Calculated properties

Calculations on HfWO5 [Pm] with r²SCAN yield a volume of the conventional unit cell (7 atoms) of 95.20 Å³ and a volume per atom of 13.60 Å³. With PBEsol, we obtain for TiMoC [Pmn2_1] a volume of the conventional unit cell (Z = 2) of 73.42 Å³. Calculations on SrVTeO6 [P-31c] with r²SCAN yield a volume of the conventional unit cell of 247.1 Å³ and a number of formula units Z of 2. Calculations on ZrSnS3Se [Pm] with r²SCAN+rVV10 yield a volume of the conventional unit cell (Z = 1) of 143.4 Å³. With r²SCAN+rVV10, we obtain for Na2LaO2 [P-3m1] a volume of the conventional unit cell (10 atoms) of 202.6 Å³. With r²SCAN+U, we obtain for RbAcCuO3 [C2/m] a volume of the conventional unit cell (24 atoms) of 414.5 Å³ and a volume per atom of 17.27 Å³. Calculations on Tl3AsSeS2 [Cm] with rev-vdW-DF2 yield a volume of the conventional unit cell of 389.9 Å³, a number of atoms in the cell of 14 and a volume per atom of 27.85 Å³. With PBEsol, we obtain for Bi2SbS3 [P-3m1] a volume of the conventional unit cell (Z = 1) of 140.4 Å³. Calculations on SrMn2As2 [I4/mmm] with r²SCAN yield a volume of the conventional unit cell (10 atoms) of 218.3 Å³. With r²SCAN, we obtain for MgHg3Zn2S2Se4 [P1] a volume of the conventional unit cell of 303.4 Å³ and a number of formula units Z of 1. With SevenNet-0 (machine-learned potential), we obtain for HfSn2SiO8 [Pmmm] a volume of the conventional unit cell (12 atoms) of 138.1 Å³. With BLYP+D3(BJ), we obtain for CSe2 [Pnma] a volume of the conventional unit cell (12 atoms) of 330.3 Å³ and a volume per atom of 27.53 Å³. Calculations on Ni4InSi [P-6m2] with SevenNet-l3i5 (machine-learned potential) yield a volume of the conventional unit cell of 73.88 Å³ and a number of formula units Z of 1. Calculations on DyTiGe [P4/nmm] with PBE yield a volume of the conventional unit cell of 126.4 Å³ and a number of formula units Z of 2. Calculations on NbFeP [F-43m] with r²SCAN+rVV10 yield a volume of the conventional unit cell of 168.1 Å³, a number of formula units Z of 4 and a volume per atom of 14.01 Å³. With r²SCAN+rVV10, we obtain for GeTe [Fmmm] a volume of the conventional unit cell (16 atoms) of 429.6 Å³ and a volume per atom of 26.85 Å³. With PBEsol, we obtain for In3As2Sb [P2/m] a volume of the conventional unit cell of 291.7 Å³, a number of formula units Z of 2 and a volume per atom of 24.30 Å³. Calculations on Cd4STe3 [R3m] with r²SCAN yield a volume of the conventional unit cell (hexagonal axes) of 783.8 Å³ and a number of atoms in the cell of 24. Calculations on Ti3PtC [R-3c] with r²SCAN yield a volume of the conventional unit cell (hexagonal axes) of 424.8 Å³, a number of atoms in the cell of 30 and a volume per atom of 14.16 Å³. With r²SCAN, we obtain for Sr8CuAu2 [C2/m] a volume of the conventional unit cell (22 atoms) of 937.4 Å³ and a volume per atom of 42.61 Å³. Calculations on Li2CdSnBr6 [R3] with PET-OMat-S (machine-learned potential) yield a volume of the conventional unit cell (hexagonal axes, Z = 3) of 855.2 Å³. Calculations on GeZnSSe [P-6m2] with rev-vdW-DF2 yield a volume of the conventional unit cell (Z = 2) of 215.5 Å³. Calculations on Y2GaP [C2/m] with PET-OMat-S (machine-learned potential) yield a volume of the conventional unit cell of 195.3 Å³ and a number of atoms in the cell of 8. Calculations on quartz (silicon(IV) oxide) [P3_221] with PET-MAD-S 1.6 (machine-learned potential) yield a volume of the conventional unit cell of 113.8 Å³ and a number of formula units Z of 3. With PET-OMat-S (machine-learned potential), we obtain for BaCa2Sb2 [P-3m1] a volume of the conventional unit cell of 198.0 Å³ and a number of atoms in the cell of 5. With PBEsol, we obtain for Pb2CdS3 [P-3m1] a volume of the conventional unit cell of 141.5 Å³ and a number of atoms in the cell of 6. With PBEsol, we obtain for TiPtAl2 [Pmc2_1] a volume of the conventional unit cell of 120.6 Å³ and a number of formula units Z of 2. Calculations on ZnSe (zinc monoselenide) [P3m1] with r²SCAN yield a volume of the conventional unit cell of 363.9 Å³, a number of atoms in the cell of 16 and a volume per atom of 22.74 Å³. Calculations on AgInSeTe [I2_12_12_1] with PET-OMat-S (machine-learned potential) yield a volume of the conventional unit cell of 510.9 Å³ and a number of atoms in the cell of 16. Calculations on NiAgB2F8 [P-3m1] with r²SCAN yield a volume of the conventional unit cell (Z = 1) of 159.9 Å³. With r²SCAN, we obtain for Ta2Si (ditantalum silicide) [I4/mmm] a volume of the conventional unit cell of 98.44 Å³, a number of atoms in the cell of 6 and a volume per atom of 16.41 Å³. With vdW-DF3-opt2, we obtain for Ge2As2Te5 [P-3m1] a volume of the conventional unit cell of 250.7 Å³ and a number of formula units Z of 1.